DFT results

With HSE06 hybrid DFT, we obtain for VCaSiO5 in P2_1/c, no. 14 a volume of the conventional unit cell (32 atoms) of 362.2 Å³.
Calculations on K6HgS4 in P63mc with r2SCAN+rVV10 yield a unit cell volume of 651.0 Å³ and a number of formula units Z of 2.
With r2SCAN meta-GGA, we obtain for AlGaYNdO6 in P-1, no. 2 a volume of the conventional unit cell of 217.8 Å³ and a number of formula units Z of 2.
Calculations on SnHf3O2 in C2/m, no. 12 with HSE06 hybrid DFT yield a unit cell volume of 380.5 Å³ and a number of formula units Z of 4.
Calculations on Ca2NF (calcium nitride fluoride) in I4_1/amd, no. 141 with r2SCAN meta-GGA yield a cell volume V (Z = 4) of 244.5 Å³.
With GGA-PBE, we obtain for SnZrBa2O6 in P4/mmm, no. 123 a volume of the unit cell of 149.2 Å³ and a number of atoms in the cell of 10.
With r2SCAN meta-GGA, we obtain for hcp zinc metal in P6_3/mmc, no. 194 a unit cell volume of 28.68 Å³ and a number of atoms in the cell of 2.
With PET-OMat-S (machine-learned potential), we obtain for InLiCs2Cl6 in P-3m1, no. 164 a unit cell volume (10 atoms) of 309.5 Å³.
Calculations on Zn2Cd3MgSe6 in P3m1, no. 156 with PET-OMat-S (machine-learned potential) yield a conventional cell volume of 327.6 Å³, a number of formula units Z of 1 and a volume per atom of 27.30 Å³.
Calculations on RhLaB in Amm2, no. 38 with r2SCAN meta-GGA yield a unit cell volume of 2154 Å³ and a number of atoms in the cell of 120.
Calculations on TiSnO3 in Imma, no. 74 with GGA-PBE yield a cell volume V of 245.3 Å³ and a number of atoms in the cell of 20.
With GGA-PBE, we obtain for Be3Re in P6_3/mmc, no. 194 a conventional cell volume of 77.76 Å³ and a number of formula units Z of 2.
Calculations on ZnRu4Mo3 in R-3m, no. 166 with PET-OMat-S (machine-learned potential) yield a unit cell volume (hexagonal axes, Z = 3) of 350.4 Å³.
With r2SCAN meta-GGA, we obtain for Pd14MnLiS16 in P1, no. 1 a cell volume V (Z = 1) of 561.3 Å³.
Calculations on NiPtO3 in R3c with r2SCAN+U yield a cell volume V (hexagonal axes) of 312.9 Å³ and a number of formula units Z of 6.
With DFT-LDA, we obtain for CaP6 in Pm-3m, no. 221 a unit cell volume (7 atoms) of 179.2 Å³.
With r2SCAN+D3(BJ)-ATM, we obtain for C10H6Se2 in P-1, no. 2 a cell volume (36 atoms) of 424.3 Å³.
With r2SCAN+D4, we obtain for Al4CN2O in I-42m, no. 121 a volume of the unit cell of 171.4 Å³ and a number of atoms in the cell of 16.
With r2SCAN meta-GGA, we obtain for Ag5YRa2S6 in C2/m, no. 12 a conventional cell volume (Z = 2) of 671.7 Å³.
Calculations on ThSc2W2Al18 in Fd-3m with r2SCAN meta-GGA yield a cell volume V of 3132 Å³ and a number of atoms in the cell of 184.
With r2SCAN meta-GGA, we obtain for AlNa3P2 in Ibam, no. 72 a unit cell volume (Z = 4) of 535.4 Å³.
Calculations on Al4SeS3 in P-6m2, no. 187 with PET-OMat-S+D3(BJ) (machine-learned potential) yield a volume of the unit cell of 354.1 Å³ and a number of formula units Z of 2.
With r2SCAN+rVV10, we obtain for TlCuTa2S4 in R3m a volume of the conventional unit cell (hexagonal axes, Z = 3) of 456.0 Å³.
Calculations on In4CuIr in P4/mmm, no. 123 with vdW-DF-cx yield a conventional cell volume (Z = 1) of 128.2 Å³.
Calculations on TaRh in Pmma with PET-OMat-S (machine-learned potential) yield a volume of the unit cell (4 atoms) of 64.11 Å³.
Calculations on Ir2RhFe5 in I4/mmm, no. 139 with r2SCAN meta-GGA yield a unit cell volume of 210.4 Å³ and a number of formula units Z of 2.
With PET-MAD-S 1.6 (machine-learned potential), we obtain for Cs2AuI in Cmcm a unit cell volume of 787.3 Å³, a number of formula units Z of 4 and a volume per atom of 49.21 Å³.
Calculations on L10 PtNi in P4/mmm, no. 123 with OFR2 yield a unit cell volume (2 atoms) of 25.82 Å³ and a volume per atom of 12.91 Å³.
Calculations on PtOs2La6Br3 in C2/m, no. 12 with r2SCAN+rVV10 yield a volume of the unit cell of 707.3 Å³ and a number of formula units Z of 2.
Calculations on CsVAs2Te7 in C2 with GGA-PBE yield a unit cell volume of 943.5 Å³, a number of atoms in the cell of 22 and a volume per atom of 42.89 Å³.
With r2SCAN meta-GGA, we obtain for SrNi5 in F-43m a unit cell volume of 336.2 Å³ and a number of atoms in the cell of 24.
Calculations on Bi2InSbTe6 in R3m with rVV10 yield a unit cell volume (hexagonal axes, 30 atoms) of 1047 Å³ and a volume per atom of 34.89 Å³.